r²SCAN+rVV10 run on Y₃ScSb₂ (yttrium scandium antimonide) (Immm) finished: energy above hull = 32 meV/atom, cohesive energy = 4.79 eV/atom, states at Fermi level = 0.89 per eV per atom, unenhanced Sommerfeld coefficient = 12.66 mJ/(mol K²), density = 5.73 g/cm³, formation energy with spin-orbit coupling = -0.979 eV/atom
r2SCAN meta-GGA run on LuAuPb (F-43m) finished: energy above hull = 0.0 meV/atom, cohesive energy = 4.24 eV/atom, states at Fermi level = 0.05 per eV per atom, unenhanced Sommerfeld coefficient = 0.39 mJ/(mol K²), density = 12.74 g/cm³, formation energy with spin-orbit coupling = -0.739 eV/atom
r2SCAN meta-GGA run on Au2GaBi (R-3m) finished: energy above hull = 58 meV/atom, cohesive energy = 3.05 eV/atom, states at Fermi level = 0.40 per eV per atom, unenhanced Sommerfeld coefficient = 3.72 mJ/(mol K²), density = 12.85 g/cm³, formation energy with spin-orbit coupling = -0.046 eV/atom
r²SCAN+rVV10 run on Cs₂AgVS₄ (cesium silver vanadium sulfide) (Fddd) finished: vibrational entropy (50 K) = 65.6 J/(mol K), vibrational entropy (100 K) = 138.4 J/(mol K), vibrational entropy (200 K) = 241.6 J/(mol K), vibrational entropy (298 K) = 311.2 J/(mol K), vibrational entropy (600 K) = 444.0 J/(mol K), vibrational entropy (1000 K) = 544.0 J/(mol K)
r2SCAN meta-GGA run on CrMn2SbN (P4/mmm) finished: energy above hull = 86 meV/atom, cohesive energy = 3.82 eV/atom, states at Fermi level = 0.31 per eV per atom, unenhanced Sommerfeld coefficient = 3.70 mJ/(mol K²), density = 6.81 g/cm³, formation energy with spin-orbit coupling = -0.359 eV/atom
r²SCAN+rVV10 run on a-Ge₃₁Sb₃₁Se₃₈ (remark: a learned potential made the glass) finished: vibrational entropy at 300 K = 5.08 k_B per atom, zero-point energy = 24.4 meV/atom
r²SCAN+rVV10 run on Ga2Te2S (Cc) finished: vibrational entropy (50 K) = 30.0 J/(mol K), vibrational entropy (100 K) = 76.0 J/(mol K), vibrational entropy (200 K) = 144.0 J/(mol K), vibrational entropy (298 K) = 189.5 J/(mol K), vibrational entropy (600 K) = 273.5 J/(mol K), vibrational entropy (1000 K) = 336.5 J/(mol K)
PBEsol+DMFT run on Ni₂In intermetallic (Fd3̄m), same cell size and shape as Cu₂In finished: electronic heat capacity coefficient γ = 22.359 mJ/(mol K²)
r2SCAN meta-GGA run on YbPdIn4 (Cmcm) finished: energy above hull = 16 meV/atom, cohesive energy = 3.16 eV/atom, states at Fermi level = 0.46 per eV per atom, unenhanced Sommerfeld coefficient = 6.48 mJ/(mol K²), density = 8.82 g/cm³, formation energy with spin-orbit coupling = -0.536 eV/atom
r2SCAN meta-GGA run on SrCaMg₆ intermetallic (Amm2) finished: energy above hull = 84 meV/atom, cohesive energy = 1.78 eV/atom, states at Fermi level = 0.59 per eV per atom, unenhanced Sommerfeld coefficient = 11.04 mJ/(mol K²), density = 1.99 g/cm³
r2SCAN meta-GGA run on La₂NiPtP₂ (lanthanum nickel platinum phosphide) (P6̄m2) finished: energy above hull = 17 meV/atom, cohesive energy = 5.56 eV/atom, states at Fermi level = 0.33 per eV per atom, unenhanced Sommerfeld coefficient = 4.68 mJ/(mol K²), density = 8.10 g/cm³, formation energy with spin-orbit coupling = -1.392 eV/atom
PBEsol+DMFT run on Nb₂Co₇ intermetallic (C2/m), (100) in-plane biaxial strain of -0.8% finished: electronic heat capacity coefficient γ = 58.185 mJ/(mol K²)